Computed values

Li₄CrNbTe₂O₁₂ (P1); HSE06 hybrid DFT; computed band gap with spin-orbit coupling: 2.76 eV
Ta2W3 (P4/mmm); r2SCAN meta-GGA; computed band gap with spin-orbit coupling: 0.00 eV
Y₃SbAs₂ (P3̄m1); HSE06 hybrid DFT; computed band gap with spin-orbit coupling: 0.00 eV
Ag₅Te₃ (I4/mcm); HSE06 hybrid DFT; computed band gap with spin-orbit coupling: 0.00 eV
Ca3Sb4 (Fdd2); HSE06 hybrid DFT; computed band gap with spin-orbit coupling: 0.00 eV
Ba₄PbZr₃O₁₂ (Im3̄m); HSE06 hybrid DFT; computed band gap with spin-orbit coupling: 3.85 eV
ZnSn(Sb₁₋ₓAsₓ)₂ (x = 0.25) (I4̄2d), configurationally random alloy; HSE06 hybrid DFT; computed band gap with spin-orbit coupling: 0.25 eV; computed gap bowing: 1.05 eV
Cu₄Au₄Sn (I4/m); r2SCAN meta-GGA; computed band gap with spin-orbit coupling: 0.00 eV
MgCu₃Au₄ (Pmma); r2SCAN meta-GGA; computed band gap with spin-orbit coupling: 0.00 eV
BaY₄Te₆ (Cmcm); HSE06 hybrid DFT; computed band gap with spin-orbit coupling: 0.00 eV
BaSc₂Sb₂O (P4/mmm); HSE06 hybrid DFT; computed band gap with spin-orbit coupling: 0.00 eV
VWB3 (Cmcm); r2SCAN meta-GGA; computed band gap with spin-orbit coupling: 0.00 eV
Pt5AgAs (P4/mmm); r2SCAN meta-GGA; computed band gap with spin-orbit coupling: 0.00 eV
LaNi2BiAs (P4/nmm); r2SCAN meta-GGA; computed band gap with spin-orbit coupling: 0.00 eV
Ti₄WPd₃ (P4/mmm); r2SCAN meta-GGA; computed band gap with spin-orbit coupling: 0.00 eV
Y₂ScSb₃ (C2/m); r²SCAN+rVV10; computed band gap with spin-orbit coupling: 0.00 eV
CuGaₓB₁₋ₓSe₂ (x = 0.125) (I4̄2d), configurationally random alloy; HSE06 hybrid DFT; computed band gap with spin-orbit coupling: 2.42 eV
Ba2Ag3InBi4 (P-4m2); r²SCAN+rVV10; computed band gap with spin-orbit coupling: 0.00 eV
CaYPdPt (Amm2); r2SCAN meta-GGA; computed band gap with spin-orbit coupling: 0.00 eV
LaNiPtSn₂ (P2₁/m); r2SCAN meta-GGA; computed band gap with spin-orbit coupling: 0.00 eV
Sr24Hf6O35Te (P1); HSE06 hybrid DFT; computed band gap with spin-orbit coupling: 3.97 eV
Y₈SiTe₃Se₃ (R3̄m); HSE06 hybrid DFT; computed band gap with spin-orbit coupling: 0.00 eV
HfTiN₂ (I4₁/amd); r2SCAN meta-GGA; computed band gap with spin-orbit coupling: 0.00 eV
Mn₃Sn (Pmmn); r2SCAN meta-GGA; computed band gap with spin-orbit coupling: 0.00 eV; vs measured: Mn3Sn (P63/mmc): band gap = 0 eV (a metal, no gap)